When PdNi (P-3m1) is calculated with DFT (PBE) (remark: another spin order may be lower), the net magnetic moment is 0.99 μB/formula unit.